Computed values

| Crystal | Symmetry | Method | Result |
|---|---|---|---|
| Al5IrNb2 | C2/m | HSE06 hybrid DFT | unit cell volume (16 atoms) 252.3 Å³ |
| CoHf2Sn | P2_1/m | PET-OMat-S (machine-learned potential) | unit cell volume (Z = 2) 156.3 Å³; volume per atom 19.54 Å³ |
| Mg2Pd9Sn | I4mm | r2SCAN meta-GGA | unit cell volume 371.8 Å³; number of formula units Z 2; volume per atom 15.49 Å³ |
| Am2O6TaY | P2_1/c | r2SCAN meta-GGA | unit cell volume (20 atoms) 280.2 Å³ |